Q: What does r²SCAN+rVV10 with HSE06 band edges give for SnSb2Te4 on In2Se3-oct (remark: unreliable, as it has next to no gap; this method failed a lab check: barrier for holes)?
A: The valence band discontinuity ΔE_v (positive if higher in In2Se3-oct) is -1.70 eV.

Q: What does HSE06+D3 give for a two-dimensional crystal of trigonal Sc2CF2 (space group P-3m1) (4 monolayers)?
A: The surface electron affinity is 3.5 eV.

Task: estimate the Boltzmann equation in r²SCAN result for rhombohedral GdBiO3 (space group R-3) (remark: without scattering by spins).
Answer: ratio of maximum to minimum directional lattice thermal conductivity at 300 K from the Boltzmann transport equation with the r2SCAN functional 1.19, smallest principal value of the lattice thermal conductivity tensor at 300 K from the Boltzmann transport equation with r²SCAN 2.85 W m⁻¹ K⁻¹ and κ_l,avg at T = 300 K (r²SCAN) 3.2 W m⁻¹ K⁻¹

Q: What does r2SCAN give for tetragonal La2Ni3IrSn4 (space group P-4m2) (remark: metallic, and in good metals electrons carry most of the heat)?
A: The K/G is 2.81, the speed of sound (longitudinal) is 4.19 km s⁻¹, the transverse speed of sound is 2.06 km s⁻¹, the average sound velocity is 2.31 km s⁻¹, the Debye temperature is 251 K and the κ_min is 0.61 W m⁻¹ K⁻¹.

Q: What does r2SCAN give for tetragonal Mg2RhPd (space group P4/mmm)?
A: The volume per atom is 15 Å^3/atom.

Q: What does r2SCAN give for tetragonal Ca4CuGa (space group I422)?
A: The G is 13.6 GPa, the modulus of elasticity in tension is 35.5 GPa, the Poisson's ratio (μ) is 0.31, the ρ is 2.73 g/cm^3, the bulk modulus B is 30.6 GPa and the universal anisotropy index A^U is 0.10.

Task: estimate the r²SCAN+rVV10 result for BaAg2GeTe3Se (space group P1).
Answer: elastic constant C11 44.1 GPa, elastic constant C12 26.5 GPa, elastic constant C13 22.0 GPa, elastic constant C22 46.9 GPa, elastic constant C23 23.9 GPa and elastic constant C33 58.5 GPa

Task: estimate the r²SCAN+U result for MgFe2O4 (space group Fd-3m) (at 300 K).
Answer: phonon frequency below which 50% of the heat is carried for a grain size of 100 nm 107 cm^-1 and phonon frequency below which 90% of the heat is carried for a grain size of 100 nm 281 cm^-1

Q: What does r²SCAN+U give for monoclinic BaCuFeF7 (space group Cc)?
A: The Cu quadrupolar coupling constant C_Q (absolute value) is 144 MHz, the frequency of the uppermost Cu NQR line is 73.1 MHz, the V_zz(Fe) is -2.15 ×10²¹ V/m² and the asymmetry parameter of the electric field gradient at Fe is 0.43.

Q: What does r²SCAN+rVV10 with HSE06 band edges give for Te replacing As in monoclinic Ge2SiAs3 (space group C2/m) (most favourable growth environment for this defect, position 4i, (x, y, z) = (0.34, 0, 0.95)) (remark: further charges may be stable)?
A: The E_form at the VBM (q = +1) is 0.24 eV, the E_form at the VBM (q = -1) is 2.35 eV and the E_form at the VBM (q = -2) is 4.08 eV.

Task: estimate the PBEsol result for monoclinic BaPbCdO2Cl2 (space group Cm).
Answer: bulk modulus B 38 GPa

Task: estimate the r2SCAN result for FePd5Pt2 (space group Pbam).
Answer: average Bader volume of Fe 10.1 Å³, average Bader volume of Pd 14.6 Å³ and average Bader volume of Pt 17.3 Å³